According to r2SCAN+rVV10, La4Cu2O4Se3 (#38) has a volumetric mass density of 6.50 g/cc, an energy above the convex hull of competing phases of 16 meV atom⁻¹ and a cohesive energy of 6.13 eV per atom.
According to r²SCAN, PmYO3 (#8) has a volumetric mass density of 6.45 g/cc.
At the r2SCAN+rVV10 level, SnSb2SeS4 (#12) (no spin) shows a volumetric mass density of 4.84 g/cc and a cohesive energy of 3.38 eV per atom.
At the r²SCAN level, TaGeSb (#129) shows a volumetric mass density of 10.90 g/cc, a cohesive energy of 5.00 eV per atom and a Fermi-level density of states of 0.286 per eV per atom.
At the r2SCAN+rVV10 level, BiAu3I6 (#12) shows a volumetric mass density of 7.07 g/cc and a cohesive energy of 2.38 eV per atom.
According to GGA-PBE, LiMnF4 (#14) has a volumetric mass density of 3.31 g/cc, an energy above the convex hull of competing phases of -6 meV atom⁻¹ and a cohesive energy of 4.32 eV per atom.
According to r²SCAN, Na18PdO8 (P-31m) has a volumetric mass density of 2.66 g/cc and a cohesive energy of 2.86 eV per atom.
At the r²SCAN level, TiFe2Al5 (#139) shows a volumetric mass density of 4.33 g/cc, a cohesive energy of 4.32 eV per atom and a Fermi-level density of states of 0.471 per eV per atom.
At the r²SCAN level, ZrZnGa (#129) shows a volumetric mass density of 7.25 g/cc, an energy above the convex hull of competing phases of 37 meV atom⁻¹, a cohesive energy of 3.86 eV per atom and a Fermi-level density of states of 0.39 per eV per atom.
At the r2SCAN+rVV10 level, NaAuTe4 (#13) shows a volumetric mass density of 6.31 g/cc, an energy above the convex hull of competing phases of 48 meV atom⁻¹ and a cohesive energy of 2.78 eV per atom.
According to r²SCAN, Ti2Cu5In (#166) has a volumetric mass density of 7.98 g/cc, a cohesive energy of 4.02 eV per atom and a Fermi-level density of states of 0.44 per eV per atom.
According to GGA-PBE, CrNb2O6 (#136) has a volumetric mass density of 5.44 g/cc, an energy above the convex hull of competing phases of 28 meV atom⁻¹ and a cohesive energy of 6.52 eV per atom.
According to GGA-PBE, A15 V3Ir has a volumetric mass density of 10.48 g/cc, an energy above the convex hull of competing phases of -237 meV atom⁻¹, a cohesive energy of 6.37 eV per atom and a Fermi-level density of states of 0.58 per eV per atom.
According to r²SCAN, chalcopyrite ZnSiSb2 has a volumetric mass density of 5.10 g/cc, an energy above the convex hull of competing phases of 45 meV atom⁻¹ and a cohesive energy of 2.84 eV per atom.
As measured, SnO (tetragonal, P4/nmm) has a density of 6.45 g/cm³ (298 K). At the optB86b-vdW level, SnO (Pnma) shows a volumetric mass density of 5.89 g/cc.
As measured, unstrained Na2Se (Fm-3m) has a density of 2.5 g/cm³. According to GGA-PBEsol, antifluorite sodium selenide (+1% biaxial strain in the (001) plane) has a volumetric mass density of 2.627 g/cc, an avg. NN distance r_NN of 2.949 Å, a shortest Na–neighbor distance in the first coordination shell of 2.949 Å, a first-shell Na bond distance (max.) of 2.949 Å and a perpendicular strain ε_⊥ along the (001) normal of -0.645 %.
According to r²SCAN, TbRhSi3 (#107) has a volumetric mass density of 6.82 g/cc, an energy above the convex hull of competing phases of 8 meV atom⁻¹ and a Fermi-level density of states of 0.29 per eV per atom.
According to r²SCAN, Ba2Fe2O3S2 (#167) has a volumetric mass density of 4.01 g/cc, an energy above the convex hull of competing phases of -23 meV atom⁻¹ and a cohesive energy of 5.14 eV per atom.
At the r2SCAN+rVV10 level, BeZn2P2 (#137) shows a volumetric mass density of 4.19 g/cc, an energy above the convex hull of competing phases of 74 meV atom⁻¹ and a cohesive energy of 3.08 eV per atom.
According to r2SCAN+rVV10, Na2VO2N (C2221) has a volumetric mass density of 2.82 g/cc, an energy above the convex hull of competing phases of 35 meV atom⁻¹ and a cohesive energy of 4.80 eV per atom.
At the GGA-PBE level, Ca3Ge4B12 (#10) shows a volumetric mass density of 3.49 g/cc, a cohesive energy of 5.35 eV per atom and a Fermi-level density of states of 0.15 per eV per atom.
In the lab, Ca(IO3)2 (lautarite, P21/c) shows a density of 4.59 g/cm³. At the r²SCAN level, Ca(IO3)2 (C2/c) shows a volumetric mass density of 4.38 g/cc, an energy above the convex hull of competing phases of 28 meV atom⁻¹ and a cohesive energy of 3.49 eV per atom.
At the r²SCAN level, Mg3Ni4Bi3 (P3m1) shows a volumetric mass density of 8.55 g/cc, an energy above the convex hull of competing phases of 73 meV atom⁻¹, a cohesive energy of 3.18 eV per atom and a Fermi-level density of states of 0.47 per eV per atom.
According to r2SCAN+rVV10, K3Nb2AsSe11 (#9) has a volumetric mass density of 4.41 g/cc, an energy above the convex hull of competing phases of -8 meV atom⁻¹ and a cohesive energy of 3.74 eV per atom.